DFT results

AlGaSSe2 [P43]
functional: r2SCAN
unit cell volume: 549.0 Å³
number of formula units Z: 4

Ba7Cu2Bi [P3m1]
functional: r2SCAN+rVV10
unit cell volume: 513.8 Å³
number of formula units Z: 1
volume per atom: 51.38 Å³

Tl2NiCrF6 [I4/mmm]
functional: r2SCAN+U
unit cell volume (20 atoms): 286.2 Å³
volume per atom: 14.31 Å³

orthorhombic CrAg2O4
functional: r2SCAN+rVV10
unit cell volume: 374.6 Å³
number of atoms in the cell: 28

MgCd3Te4 [R3m]
functional: r2SCAN
unit cell volume (hexagonal axes): 837.3 Å³
number of formula units Z: 3

monoclinic CdTi2 [C2/m]
functional: r2SCAN
unit cell volume (6 atoms): 109.4 Å³

hexagonal Ni2Co2SiGe [P-6m2]
functional: PBE
unit cell volume: 67.86 Å³
number of formula units Z: 1

monoclinic Al3Si4Sb3 [C2]
functional: r2SCAN+rVV10
unit cell volume (20 atoms): 507.2 Å³